Computed values

crystal	space group	method	result
LaYCo6Sn4	P6/mmm	BLYP	unit cell volume 226.8 Å³; number of atoms in the cell 12; volume per atom 18.90 Å³
Hg1 S3 Zn2	P3m1, No. 156	PET-OMAD-S (machine-learned potential)	unit cell volume 126.6 Å³; number of formula units Z 1; volume per atom 21.09 Å³
BaAgGaSn2	I-4m2	r2SCAN meta-GGA	unit cell volume (Z = 2) 272.7 Å³
φ-AgIn2	I4/mcm, No. 140	r2SCAN meta-GGA	unit cell volume (Z = 4) 268.9 Å³